Formula, Symmetry, Case, Theory, Result
Rb₂PuF₇, No. 15, -, HSE06 hybrid DFT, calculated band gap 3.24 eV
TaPtCu, No. 44, -, r2SCAN meta-GGA, interband ε2 (3 eV) 19; interband ε2 (5 eV) 13
SrPdSnSb, Cmcm, -, r2SCAN+rVV10, permittivity at 633 nm (ε1) -4.6; permittivity at 633 nm (ε2) 17
CoNi₃Ga₄Ge₄, No. 121, "under uniaxial strain of -3.6% in the [110] direction, other dimensions fixed", r2SCAN+rVV10, calculated band gap 0.00 eV
BaZrN₂, No. 129, -, r2SCAN meta-GGA, electron density of states mass 1.0 m_e; effective density of conduction states at 300 K 2.6e+19 per cm³; distance to the next conduction band 0.34 eV; hole mass 0.60 m_e; hole density of states mass 1.8 m_e; effective density of valence states at 300 K 6e+19 per cm³
C₁₀H₂₂O₂Sn, No. 2, Mössbauer hyperfine parameters of 119Sn, r2SCAN+rVV10, isomer shift against CaSnO3 or SnO2 (Sn) 3.10 mm/s; quadrupole splitting (Sn) 2.24 mm/s; field gradient Vzz (Sn) -26.8 ×10²¹ V/m²; field gradient's asymmetry (Sn) 0.19
KSbS3, P21, -, r2SCAN+rVV10, hole mass (at 29° from [101]) 0.47 m_e; hole mass (along b) 1.8 m_e; hole mass (along [10−1]) 3.7 m_e
Na₂Ra₂UO₂S₄, No. 2, -, r2SCAN shifted to the HSE06 gap, calculated onset above band gap 0.26 eV; onset of direct absorption at 10 per μm 3.07 eV; direct absorption at 589 nm 0.00 per μm; efficiency of an ideal solar cell 0.5 μm thick by direct absorption 7.1 %